Calculated properties

* tetragonal ErBi2O4Cl (No. 123), point defect v_Bi: r2SCAN with HSE06 band edges (remark: further charges may be stable) zero-phonon line (ZPL) for electron capture at q = -2 1.32 eV, relaxation energy for electron capture in charge state -2 1.02 eV, average phonon energy for electron capture in charge state -2 41 meV, lower bound on the Huang–Rhys factor S for electron capture in charge state -2 25.2, classical barrier for electron capture by multiphonon emission at a center of charge -2 0.02 eV
* cubic Al4GeS4 (No. 205): r²SCAN shear elastic modulus 33.4 GPa, E-modulus 79.4 GPa, Poisson's ratio ν 0.19, volumetric mass density 2.68 g/cm³, bulk modulus of elasticity 42.5 GPa, A_U 0.13